Calculated properties

compound & space group & method & result \\
\hline
ZrRh2Cu & Fm-3m & HSE06 hybrid DFT & unit cell volume (Z = 4) 239.8 Å³ \\
Sn5Ge2Si3 & R3m & DFT (PBE) & unit cell volume (hexagonal axes, 30 atoms) 864.1 Å³ \\
tetragonal Al5 Ni2 Rh5 Ti2 & P4mm & DFT (PBEsol) & unit cell volume (14 atoms) 184.2 Å³ \\
rhombohedral Ge1 N2 Sn1 & R-3m & PET-OMat-S (machine-learned potential) & unit cell volume (hexagonal axes) 169.4 Å³; number of atoms in the cell 12 \\